trigonal Ti₆O (No. 162), -3.6% isotropic strain within the (112̄0) plane | r2SCAN | out-of-plane strain ε⊥ for the (112̄0) orientation: 3.219 %